Experiment gives KNO2 (R-3m) a refractive index of 1.4 (at 589 nm, along c). Within r2SCAN, monoclinic KNO2 [Cm] is found to have an electronic permittivity of 2.05, an ionic permittivity of 2.25, a refractive index of 1.43, a birefringence of 0.219, a reflectance below the gap of 0.032 and an electronic polarisability of 4.48 Å³ per formula unit.
Within r²SCAN + SOC, negative charge carriers (e⁻) in monoclinic LuTa3O9 [P2_1/m] is found to have a highest power factor over relaxation time (300 K) of 10 ×10¹⁰ W/(m K² s), a highest power factor over relaxation time (600 K) of 19 ×10¹⁰ W/(m K² s) and a highest power factor over relaxation time (900 K) of 24 ×10¹⁰ W/(m K² s).
A (11-20)-oriented surface of rhombohedral SrMg2Zn2In2 [R-3m] (9.2 Å slab) was studied in PBEsol, where its surface energy equals 0.8 J/m2.
monoclinic Hg3Ga4I4 [C2/m] was studied in r²SCAN+rVV10, where its mean Bader basin volume (Hg) equals 34.2 Å³, its mean Bader basin volume (Ga) equals 22.4 Å³ and its mean Bader basin volume (I) equals 42.5 Å³.
Within PET-MAD-S 1.6 (machine-learned potential), trigonal In4NPAs2 [P3m1] is found to have a formation energy of -0.2 eV/atom.
tetragonal Si13C [I-4m2] was studied in r2SCAN, where its density equals 2.414 g/cm³, its mean distance to the nearest neighbour equals 2.279 Å, its lattice constant a equals 3.737 Å, its lattice constant c equals 37.15 Å and its mean distance from the Si site to its 4 nearest neighbours equals 2.309 Å.
Within r²SCAN+rVV10, Rb3CeDy2S6 [C2/m] is found to have a net moment without the 4f moments of Dy of 0.00 μB per formula unit.
Within r²SCAN+U, triclinic AgCuNiF6 [P-1] is found to have an electrons per atom (filled shells, Ag 4d) of 9.3, a band centre from the valence band top (filled shells, Ag 4d) of -2.42 eV, an electrons per atom (filled shells, Cu 3d) of 9.1, a band centre from the valence band top (filled shells, Cu 3d) of -3.35 eV, an electrons per atom (filled shells, Ni 3d) of 8.1 and a band centre from the valence band top (filled shells, Ni 3d) of -2.26 eV.
Within r²SCAN+rVV10, triclinic Li2PbTcCl8 [P-1] is found to have an energy above hull of 65 meV/atom, a cohesive energy of 3.43 eV/atom, a density of 3.45 g/cm³ and a formation energy with spin-orbit coupling of -1.446 eV/atom.
tetragonal Pd7AuGa2 [I4/mmm] was studied in r2SCAN, where its states at Fermi level with spin-orbit coupling equals 0.36 per eV per atom.
F at the O position in monoclinic BaV2TeO8 [P2_1/c] (Wyckoff site 4e at 0.37, 0.54, 0.95, growth conditions giving the lowest defect formation energy) was studied in r²SCAN with HSE06 band edges, where its formation energy with Fermi level at valence band top (charge +1) equals -1.34 eV and its formation energy with Fermi level at valence band top (charge 0) equals 0.92 eV.
rhombohedral La3Mg2Al7 [R-3m] was studied in r2SCAN, where its width of hyperbolic range equals 0.00 eV and its mean interband ε2 from 800 to 2500 nm equals 54.